| Crystal | Space group | System | Functional | r2SCAN superconducting transition temperature from isotropic Eliashberg theory including any spin-orbit correction [K] |
|---|---|---|---|---|
| Ca3CdO | Pm-3m | spin-orbit: if heavy | isotropic Eliashberg theory in r2SCAN | 0.0 |